r²SCAN run on CaLa₄Sn₁₅ intermetallic in P4/mmm finished: energy above hull = 13 meV/atom, cohesive energy = 3.85 eV/atom, states at Fermi level = 0.60 per eV per atom, unenhanced Sommerfeld coefficient = 28.4 mJ/(mol K²), density = 7.19 g/cm³, formation energy with spin-orbit coupling = -0.518 eV/atom
r2SCAN+rVV10 run on francium copper vanadium telluride Fr₂Cu₂VTe₄ in C222 finished: energy above hull = 0.0 meV/atom, states at Fermi level = 0.27 per eV per atom, unenhanced Sommerfeld coefficient = 5.76 mJ/(mol K²), density = 6.43 g/cm³, formation energy with spin-orbit coupling = -0.658 eV/atom
r²SCAN run on Sc4GeAs2P in P2/m finished: energy above hull = 79 meV/atom, cohesive energy = 5.00 eV/atom, states at Fermi level = 0.27 per eV per atom, unenhanced Sommerfeld coefficient = 5.04 mJ/(mol K²), density = 4.45 g/cm³
r²SCAN run on Zr6CoSe2 in P-62m finished: energy above hull = 12 meV/atom, cohesive energy = 5.65 eV/atom, states at Fermi level = 0.54 per eV per atom, unenhanced Sommerfeld coefficient = 11.43 mJ/(mol K²), density = 7.29 g/cm³
r2SCAN+rVV10 run on PrTe₂Se in Cmcm (remark: 4f levels left out) finished: energy above hull = 5 meV/atom, states at Fermi level = 0.16 per eV per atom, unenhanced Sommerfeld coefficient = 1.48 mJ/(mol K²), density = 6.70 g/cm³, formation energy with spin-orbit coupling = -1.343 eV/atom
r²SCAN run on Mg₅Rh₄Ag intermetallic in P4/mmm finished: energy above hull = 15 meV/atom, cohesive energy = 3.76 eV/atom, states at Fermi level = 0.38 per eV per atom, unenhanced Sommerfeld coefficient = 8.9 mJ/(mol K²), density = 6.94 g/cm³
r²SCAN run on Y₁₂Cu₆Bi intermetallic in Im3̄ finished: energy above hull = 23 meV/atom, cohesive energy = 4.21 eV/atom, states at Fermi level = 0.86 per eV per atom, unenhanced Sommerfeld coefficient = 38.4 mJ/(mol K²), density = 5.61 g/cm³, formation energy with spin-orbit coupling = -0.247 eV/atom
r²SCAN run on Mg₃RhIr₂Ga₃ intermetallic in P6̄2m finished: energy above hull = 64 meV/atom, cohesive energy = 4.22 eV/atom, states at Fermi level = 0.37 per eV per atom, unenhanced Sommerfeld coefficient = 7.92 mJ/(mol K²), density = 9.18 g/cm³, formation energy with spin-orbit coupling = -0.503 eV/atom
r²SCAN run on Fe5Ni3 in Fmmm finished: energy above hull = 54 meV/atom, cohesive energy = 4.69 eV/atom, states at Fermi level = 0.64 per eV per atom, unenhanced Sommerfeld coefficient = 12.00 mJ/(mol K²), density = 8.29 g/cm³
r²SCAN run on Sc₅Ir₂Sn₄ intermetallic in Pbam finished: energy above hull = 8 meV/atom, cohesive energy = 5.12 eV/atom, states at Fermi level = 0.42 per eV per atom, unenhanced Sommerfeld coefficient = 10.9 mJ/(mol K²), density = 7.98 g/cm³, formation energy with spin-orbit coupling = -0.804 eV/atom
r²SCAN run on Sr₂Cu₄Ga₃Sn intermetallic in P4̄m2 finished: energy above hull = 80 meV/atom, cohesive energy = 3.41 eV/atom, states at Fermi level = 0.42 per eV per atom, unenhanced Sommerfeld coefficient = 9.9 mJ/(mol K²), density = 6.44 g/cm³, formation energy with spin-orbit coupling = -0.315 eV/atom
r²SCAN run on zirconium iridium phosphide ZrIr₅P in P4/mmm finished: energy above hull = 1 meV/atom, cohesive energy = 7.05 eV/atom, states at Fermi level = 0.42 per eV per atom, unenhanced Sommerfeld coefficient = 6.93 mJ/(mol K²), density = 17.11 g/cm³, formation energy with spin-orbit coupling = -0.638 eV/atom
r²SCAN run on YMg₃In₂ intermetallic in C2/m finished: energy above hull = 52 meV/atom, cohesive energy = 2.63 eV/atom, states at Fermi level = 0.32 per eV per atom, unenhanced Sommerfeld coefficient = 4.56 mJ/(mol K²), density = 4.51 g/cm³
r²SCAN run on CrFeNi₆ intermetallic in P4/mmm finished: energy above hull = 21 meV/atom, cohesive energy = 4.55 eV/atom, states at Fermi level = 0.81 per eV per atom, unenhanced Sommerfeld coefficient = 15.20 mJ/(mol K²), density = 8.69 g/cm³
r²SCAN run on Co4IrGa5 in P4/mmm finished: energy above hull = 26 meV/atom, cohesive energy = 4.26 eV/atom, states at Fermi level = 0.28 per eV per atom, unenhanced Sommerfeld coefficient = 6.5 mJ/(mol K²), density = 10.64 g/cm³, formation energy with spin-orbit coupling = -0.232 eV/atom
r²SCAN run on MnRh5 in Amm2 finished: energy above hull = 53 meV/atom, cohesive energy = 5.18 eV/atom, states at Fermi level = 1.38 per eV per atom, unenhanced Sommerfeld coefficient = 19.50 mJ/(mol K²), density = 11.48 g/cm³